DFT results

Formula, Symmetry, Functional, Result
Pt6CoNiSi8, Cm, PBE, unit cell volume 469.0 Å³; number of atoms in the cell 32
CaRhSiN, P4/nmm, r2SCAN, cell volume (Z = 2) 125.1 Å³
Ag3TeSe3Cl, R3m, PBEsol, unit cell volume (hexagonal axes) 646.7 Å³; number of atoms in the cell 24
In4Al2As3N3, Cm, PBE, cell volume (24 atoms) 477.5 Å³; volume per atom 19.89 Å³
ordered Cd0.5Zn0.5F2, Cmmm, PBEsol, cell volume (12 atoms) 160.1 Å³
MgCN2 (magnesium cyanamide), R-3m, r2SCAN, "volume of the conventional unit cell (hexagonal axes, 12 atoms) 129.6 Å³; volume per atom 10.80 Å³"
Ba2AuAs, Immm, PBEsol, unit cell volume (8 atoms) 240.7 Å³
K2Sn2O3, Cm, PBEsol, unit-cell volume (14 atoms) 296.1 Å³; volume per atom 21.15 Å³
Ni2CuAl, P4/mmm, SOGGA11, volume of the unit cell (Z = 1) 49.55 Å³; volume per atom 12.39 Å³
TaNbO5, P2/m, PBEsol, unit-cell volume 242.1 Å³; number of atoms in the cell 14
NiPtGe2, P2_1/m, r2SCAN, unit-cell volume 119.2 Å³; number of atoms in the cell 8
KCu2TaSe4, Ama2, r2SCAN+rVV10, conventional cell volume 810.2 Å³; number of atoms in the cell 32; volume per atom 25.32 Å³
AgSn, Cmcm, PBEsol, unit cell volume 170.7 Å³; number of atoms in the cell 8; volume per atom 21.33 Å³
MnAl3Ge, F-43m, r2SCAN, cell volume V 1246 Å³; number of atoms in the cell 80
HfIn2F8, C2/m, LDA, volume of the conventional unit cell 354.2 Å³; number of atoms in the cell 22
HfCoCuAl, Pmm2, WC, unit cell volume (Z = 1) 57.09 Å³
Ru4CSi3, R3, PBE, unit-cell volume (hexagonal axes) 305.8 Å³; number of atoms in the cell 24
TaSbS5, I4mm, MACE-MPA-0 (machine-learned potential), cell volume 496.5 Å³; number of formula units Z 2
Na5BrI4, I4/mmm, r2SCAN, volume of the unit cell 647.2 Å³; number of formula units Z 2
ZnIn2SnO6, Pna2_1, r2SCAN+rVV10, cell volume (Z = 4) 493.2 Å³
Li7Ba6Cu3MgGe4Si2S24, P2, r2SCAN, unit cell volume (Z = 1) 1066 Å³
Sn2InNbO6, Amm2, PBE, unit-cell volume (Z = 2) 303.8 Å³; volume per atom 15.19 Å³
Ca6Ni16Si7, R3m, r2SCAN, volume of the unit cell (hexagonal axes) 1243 Å³; number of atoms in the cell 87
cubic perovskite barium zirconate, -, r2SCAN, volume of the unit cell (Z = 1) 74.35 Å³